crystal & symmetry & case & functional & result \\
\hline
RbCdPO4 & P21/m & - & r2SCAN & number of electrons in occupied 4p states per Rb atom 6.0; mean energy of the filled rubidium 4p states measured from the valence band edge -8.76 eV; number of electrons in occupied 4d states per Cd atom 10; mean energy of the filled cadmium 4d states measured from the valence band edge -6.30 eV; number of electrons in occupied 3p states per P atom 1.1; mean energy of the filled phosphorus 3p states measured from the valence band edge -4.55 eV \\
MgLaPd2Al & I-4m2 & - & HSE06 & min. optical phonon freq. at Γ (imag. as negative) 83.98 cm⁻¹ \\
NaVS2 & R3m & - & r2SCAN & EFG tensor eigenvalue V_zz for Na -0.82 ×10²¹ V/m²; Na-site field-gradient asymmetry parameter 0.07; abs(C_Q) for Na 2.05 MHz; frequency of the uppermost Na NQR line 1.03 MHz; EFG tensor eigenvalue V_zz for V -5.85 ×10²¹ V/m²; V-site field-gradient asymmetry parameter 0.67 \\
WCoP2 & P63/mmc & - & r2SCAN & perceptual lightness L* 73; a* 6; b* -2; C* value in CIELAB color space 6 \\
In4GeS3 & Pmmn & (100) surface, 8.3 Å film & r2SCAN & electron work function 4.03 eV \\
LaY4Cu5 & P4/mmm & - & r2SCAN & unscreened intraband plasma energy 4.82 eV; smallest eigenvalue of the unscreened plasma frequency tensor 3.92 eV; lowest plasmon energy ħω_pl 10.28 eV; −ε_1/ε_2 at 633 nm 0.46; fraction of incident sunlight absorbed by an opaque specimen 39 %; light transmittance τ_v of a 10 nm layer 46 % \\
AgPdCrO4 & Imma & temperature: 300 K & r2SCAN+U & 50% thermal conductivity accumulation frequency at 100 nm grain size 161 cm⁻¹; 90% thermal conductivity accumulation frequency at 100 nm grain size 319 cm⁻¹ \\
LaCu4Al6 & P-6m2 & - & r2SCAN & shear modulus μ 65.7 GPa; Young's modulus of elasticity 164 GPa; Poisson's ratio 0.25; density 5.30 g cm⁻³; bulk modulus 107 GPa; A^U 0.15 \\
Pn-3m Cu2O(111) on Fd-3m ZnGa2O4(111), fit 2 & - & - & r2SCAN+rVV10 & interfacial work of separation 1.90 J m-2; minimum distance across the interface d_min 1.88 Å; interface dipole barrier 0.748 eV \\
K3Tm(PO4)2 & P21/m & - & r2SCAN & shear modulus μ 37.8 GPa; Young's modulus of elasticity 94.3 GPa; Poisson's ratio 0.25; density 4.14 g cm⁻³; bulk modulus 59.8 GPa; A^U 0.47 \\
RbTaN2 & R-3m & - & PBEsol & min. optical phonon freq. at Γ (imag. as negative) -60.70 cm⁻¹ \\
InBiTe2 & C2/m & - & HSE06 & compression modulus 29 GPa \\